Crystal; Space group; Case; Method; Remark; Result
GaCoBaN2; P1, no. 1; -; r²SCAN; -; magnetic moment 0.0 μB per atom
RbCuCl2F; I4/mcm; -; r²SCAN; -; volume 22 Å³ per atom
CuBa5C2O2; Pm, no. 6; -; r²SCAN; the magnetic order is undecided; "largest atomic moment 0.05 μB; magnetisation 0.01 T; size of the spin polarisation at Fermi level 6 %"
Ru2MnGe; Fm-3m; -; r²SCAN; -; "elastic constant (C11) 379 GPa; elastic constant (C12) 166 GPa; elastic constant (C44) 143 GPa"
V6GeAs; Pm-3; -; r²SCAN; -; bulk modulus 204 GPa
CH4; I-43m; at 0.5 GPa; r2SCAN+D3(BJ); doubtful: two programs disagree under rVV10; volume 8 Å³ per atom
CeSbTe; P4/nmm, no. 129; (100) face, 8.6 Å film; PBEsol; -; "density of states within about 0.2 eV of the Fermi level 2.968 states/eV per atom; spin polarisation near the Fermi level 82.77 %; largest spin moment on one atom 0.802 μB"
α-manganese(II) molybdate; -; double counting: following, bands: r2scan, kelvin: 600; r2SCAN+DMFT at 600 K, paramagnetic; -; "gap of the paramagnet by DMFT 2.5 eV; paramagnet's largest lasting local moment along one axis by DMFT 4.80 μB; largest instantaneous local moment along one axis by DMFT 4.82 μB"
stannite ZnCu2SiTe4; I-42m, no. 121; -; r2SCAN, of the electrons alone, at long wavelengths; -; "birefringence 0.140; refractive index 3.333"
Gd2Ti1.5Sn0.5O7; Fd-3m, no. 227; random solid solution; r²SCAN; -; volume 12 Å³ per atom
C16H9NO6; Pc, no. 7; -; r2SCAN+rVV10; -; distance to the next valence band 0.00 eV
Ga3MnNa3O8; R-3m, no. 166; -; r2SCAN+U; -; "electron density of states mass 1.9 m_e; effective density of conduction states at 300 K 6.7e+19 per cm³; distance to the next conduction band of its spin 0.29 eV; hole mass 2.7 m_e; hole density of states mass 6.5 m_e; effective density of valence states at 300 K 4.1e+20 per cm³"